At the PBEsol+DMFT level, AgPdO2 (Pmmm) shows an electronic heat capacity coefficient γ of 4.380 mJ/(mol K²).
At the r²SCAN level, TiAs2 (C2/m) shows an energy above hull of 56 meV/atom, a cohesive energy of 4.13 eV/atom, a states at Fermi level of 0.33 per eV per atom, an unenhanced Sommerfeld coefficient of 2.37 mJ/(mol K²) and a density of 6.26 g/cm³.
According to r2SCAN+rVV10, CrTiS4 (P2/m) has an energy above hull of 90 meV/atom, a cohesive energy of 4.61 eV/atom, a states at Fermi level of 0.37 per eV per atom, an unenhanced Sommerfeld coefficient of 5.16 mJ/(mol K²) and a density of 3.34 g/cm³.
According to r2SCAN+rVV10, Cu2PuS3 (P21/m) has an energy above hull of 110 meV/atom, a cohesive energy of 4.50 eV/atom, a states at Fermi level of 0.31 per eV per atom, an unenhanced Sommerfeld coefficient of 4.38 mJ/(mol K²), a density of 6.76 g/cm³ and a formation energy with spin-orbit coupling of -0.971 eV/atom.
According to PBEsol+DMFT, V5Ni (P2/m) (+0.5% equibiaxial strain in (001)) has an electronic heat capacity coefficient γ of 24.762 mJ/(mol K²).
According to PBEsol+DMFT, a slab model of the (0001) surface of Co3Pd (thickness ≈ 8 Å) has an electronic heat capacity coefficient γ of 144.72 mJ/(mol K²).
According to r²SCAN, amorphous Fe73B17Cr10 alloy (remark: a learned potential made the glass) has a vibrational entropy at 300 K of 3.09 k_B per atom and a zero-point energy of 46.4 meV/atom.
At the r2SCAN+rVV10 level, amorphous Ge44As21Se35 (remark: a learned potential made the glass) shows a vibrational entropy at 300 K of 4.61 k_B per atom and a zero-point energy of 28.2 meV/atom.
According to r²SCAN, Ba6Zn5 (Immm) has an energy above hull of 41 meV/atom, a cohesive energy of 1.92 eV/atom, a states at Fermi level of 0.84 per eV per atom, an unenhanced Sommerfeld coefficient of 21.7 mJ/(mol K²) and a density of 4.69 g/cm³.
According to r²SCAN, YNp2O6 (P-3m1) has an energy above hull of 24 meV/atom, a cohesive energy of 6.95 eV/atom, a states at Fermi level of 0.61 per eV per atom, an unenhanced Sommerfeld coefficient of 12.87 mJ/(mol K²), a density of 9.43 g/cm³ and a formation energy with spin-orbit coupling of -3.648 eV/atom.
At the a learned potential, harmonic, on a structure that the potential relaxed and DFT didn't level, ordered AgIn0.5Al0.5Se2 (I-4) shows a ratio of the lowest phonon gap's upper edge to its lower (1 if there is no gap) by a learned potential of 1.11, a zero-point energy by a learned potential of 28.4 meV per atom and a vibrational entropy at 298 K by a learned potential of 160.0 J/(mol K).
According to r2SCAN+rVV10, Bi2SnSe4 (R-3m) has a vibrational entropy (50 K) of 60.9 J/(mol K), a vibrational entropy (100 K) of 145.6 J/(mol K), a vibrational entropy (200 K) of 255.5 J/(mol K), a vibrational entropy (298 K) of 322.7 J/(mol K), a vibrational entropy (600 K) of 443.1 J/(mol K) and a vibrational entropy (1000 K) of 532.0 J/(mol K).
At the r²SCAN level, CaPtAuAl2 (I4mm) shows an energy above hull of 40 meV/atom, a cohesive energy of 4.57 eV/atom, a states at Fermi level of 0.46 per eV per atom, an unenhanced Sommerfeld coefficient of 5.35 mJ/(mol K²), a density of 8.27 g/cm³ and a formation energy with spin-orbit coupling of -0.906 eV/atom.
At the r²SCAN level, ThSc3Ru4 (R-3m) shows an energy above hull of 0.0 meV/atom, a cohesive energy of 6.02 eV/atom, a states at Fermi level of 0.41 per eV per atom, an unenhanced Sommerfeld coefficient of 7.76 mJ/(mol K²), a density of 9.10 g/cm³ and a formation energy with spin-orbit coupling of -0.625 eV/atom.
According to r2SCAN, harmonic, at constant volume, LaTaN3 (P21/c) has a harmonic heat capacity at 298 K by r2SCAN of 96.0 J/(mol K).
When PuNi3 (R-3m) is measured, the density is 11.8 g/cm³ (PuNi3 type, rhombohedral, X-ray). According to r²SCAN, PuNi3 (R-3m) has a cohesive energy of 4.55 eV/atom, a states at Fermi level of 1.14 per eV per atom, an unenhanced Sommerfeld coefficient of 10.76 mJ/(mol K²), a density of 12.43 g/cm³ and a formation energy with spin-orbit coupling of -0.287 eV/atom.